SrCaTi2O6 [I-42m] / rigid-ion Morse (force field) / unit cell volume: 234.0 Å³ / number of formula units Z: 2
orthorhombic In3GaP4 [Pmn21] / HSE06 / volume of the unit cell: 388.1 Å³ / number of atoms in the cell: 16
Ba7MnFe6F34 [C2/m] / r²SCAN+U / unit cell volume (Z = 2): 1468 Å³
trigonal Bi4Mg5Ca [P-3m1] / rSCAN / cell volume (Z = 1): 292.4 Å³ / volume per atom: 29.24 Å³
tetragonal Ag2BaTlTe4 [I4mm] / r²SCAN+rVV10 / volume of the conventional unit cell (Z = 2): 485.9 Å³
trigonal bismuth chloride [P-3] / r²SCAN+rVV10 / unit cell volume (Z = 2): 211.8 Å³
Pd3PtGe2Si2 [Pm] / PBEsol / unit cell volume: 122.3 Å³ / number of atoms in the cell: 8 / volume per atom: 15.28 Å³
RhPt2Al2 [C2/m] / PBEsol / unit cell volume (10 atoms): 149.1 Å³
rhombohedral AlZr6O [R-3] / SevenNet-0 (machine-learned potential) / unit cell volume (hexagonal axes): 482.2 Å³ / number of formula units Z: 3
monoclinic PtCrSe4 [P2/m] / rev-vdW-DF2 / unit cell volume (Z = 1): 122.4 Å³ / volume per atom: 20.40 Å³
trigonal Al2GaB3N6 [P3m1] / SevenNet-l3i5 (machine-learned potential) / cell volume V: 101.5 Å³ / number of formula units Z: 1
cubic Hf2Sc2O7 [Fd-3m] / r²SCAN / unit-cell volume (Z = 8): 1050 Å³